DFT results

- VMnFeIr (F-43m): r²SCAN cell volume 209.6 Å³, number of atoms in the cell 16, volume per atom 13.10 Å³
- NaAuTe (P6<sub>3</sub>/mmc): r2SCAN+rVV10 cell volume 154.4 Å³, number of formula units Z 2